First-principles data

Crystal, Symmetry, Method, Result
Rb3LiHg2F9, P-3m1, r2SCAN, Hg magnetic moment 0.17 μ_B
In3Pd4Mn, #123, r2SCAN, Mn magnetic moment 4.28 μ_B; Pd magnetic moment 0.04 μ_B
Ba2CrPuO6, Fm-3m, r2SCAN+U, Cr magnetic moment 2.45 μ_B; Pu magnetic moment -2.70 μ_B
UCa2Na3O6, #12, r2SCAN+U, U magnetic moment 0.90 μ_B
Rb3Gd(BO3)2, P-3m1, r2SCAN, Gd magnetic moment 6.87 μ_B
Sr2CaNbO6, C2/m, r2SCAN, Nb magnetic moment -0.03 μ_B
Am2Cs3Cl8, #2, r2SCAN+rVV10, Am magnetic moment 6.13 μ_B
RaCuAmS3, Cmcm, r2SCAN, Cu magnetic moment -0.07 μ_B; Am magnetic moment 5.88 μ_B
Pt6Ni5Mn, #65, r2SCAN, Mn magnetic moment 3.91 μ_B
Ga2La5, #15, r2SCAN, Ga magnetic moment -0.05 μ_B
VMgF5, #14, r2SCAN+U, V magnetic moment 1.50 μ_B
Cu2EuLiF8, #97, r2SCAN+U, Eu magnetic moment 5.92 μ_B; Cu magnetic moment 0.79 μ_B; F magnetic moment 0.04 μ_B
Zn3TiHf, #63, r2SCAN, Ti magnetic moment 0.46 μ_B
MnNaI4, #12, r2SCAN+U+rVV10, Mn magnetic moment 4.36 μ_B
GaMoCo2, #225, r2SCAN, Co magnetic moment 1.33 μ_B; Mo magnetic moment 0.44 μ_B
NpLi2NaCl6, #146, r2SCAN+U, Np magnetic moment 3.70 μ_B
Ta2SrF11, #72, r2SCAN, Ta magnetic moment 0.20 μ_B
Zr4PaS8, #166, r2SCAN, Pa magnetic moment 0.31 μ_B
GdKCs2I6, #225, r2SCAN+rVV10, Gd magnetic moment 7.00 μ_B
C22H36CuN6O12, P-1, r2SCAN+rVV10, Cu magnetic moment 0.71 μ_B
IrNi, #187, r2SCAN, Ni magnetic moment 1.01 μ_B; Ir magnetic moment 0.65 μ_B
Rh2MnNa3Se6, #12, r2SCAN, Mn magnetic moment 3.95 μ_B
RhNiBO5, #2, r2SCAN+U, Ni magnetic moment 1.58 μ_B
Ni2Cr, #139, r2SCAN, Ni magnetic moment 0.32 μ_B